Computed values

According to r2SCAN, Ni5CuGaGe [Pmm2] has a total magnetic moment of 0.00 μB/formula unit.
At the SCAN level, LuTiB<sub>2</sub>O<sub>6</sub> [R-3] (remark: another spin order may be lower) shows a total magnetic moment of 1.0 μB/formula unit.
At the LDA level, V<sub>2</sub>TiMoS<sub>8</sub> [Pmm2] (remark: another spin order may be lower) shows a total magnetic moment of 0.98 μB/formula unit.
At the r2SCAN level, RaBa<sub>2</sub>Lu<sub>2</sub>UO<sub>9</sub> [P6<sub>3</sub>/mmc] shows a total magnetic moment of 0.00 μB/formula unit.
At the r2SCAN level, Ca<sub>2</sub>Nb<sub>2</sub>O<sub>7</sub> [Cc] shows a total magnetic moment of 0.00 μB/formula unit.
At the PBE+U level, Ni<sub>2</sub>InAlO<sub>5</sub> [P6<sub>3</sub>/mmc] shows a total magnetic moment of 0.00 μB/formula unit.
According to r2SCAN, CaLaPt<sub>2</sub> [Amm2] has a total magnetic moment of 0.00 μB/formula unit.
At the r2SCAN+U level, AgHgVO<sub>4</sub> [Fdd2] shows a total magnetic moment of 0.00 μB/formula unit.
At the HSE06 level, CaMn<sub>2</sub>Bi<sub>2</sub> [P2<sub>1</sub>/m] (remark: not the ground state; doubtful: it relaxed to a cell whose proportions differ from the given one's by over 8%) shows a total magnetic moment of 9.88 μB/formula unit.
At the r2SCAN+rVV10 level, LiCu<sub>4</sub>As [Cmcm] shows a total magnetic moment of 0.00 μB/formula unit.
According to PBE, LiCoF4 [P21/c] has a total magnetic moment of 0.00 μB/formula unit.
According to r2SCAN+rVV10, RbCu<sub>2</sub>VS<sub>4</sub> [Ama2] has a total magnetic moment of 0.00 μB/formula unit.